DFT results

| crystal | symmetry | case | functional | p-type zT_max at 900 K with κ$_{lat}$ extrapolated from 300 K |
|---|---|---|---|---|
| AgInTeSe | I2$_1$2$_1$2$_1$, #24 | temperature: 300 | derived from AMSET without the carriers' screening of phonons (r2SCAN's bands fitted to HSE06's, with spin-orbit coupling), and from the phonons' Boltzmann equation (r2SCAN) | 2.00 |
| TiSnO4 | Cmmm | - | derived from AMSET without the carriers' screening of phonons (r2SCAN's bands fitted to HSE06's, with spin-orbit coupling), and from the phonons' Boltzmann equation (r2SCAN+U) | 0.066 |